DFT results

Within r²SCAN+U, orthorhombic FeVF4 [Cmmm, No. 65] (temperature: 300) is found to have a share of the heat-carrying phonons' scattering that is by four-phonon collisions at 300 K by the Boltzmann equation in r2SCAN+U of 14.9 % and a free path beyond which half of the heat is carried at 300 K by the Boltzmann equation in r2SCAN+U of 17.0 nm.
orthorhombic MgNiMnF6 [Pmn2_1, No. 31] (temperature: 300) was studied in r²SCAN+U, where its share of the heat-carrying phonons' scattering that is by four-phonon collisions at 300 K by the Boltzmann equation in r2SCAN+U equals 10.6 % and its free path beyond which half of the heat is carried at 300 K by the Boltzmann equation in r2SCAN+U equals 19.1 nm.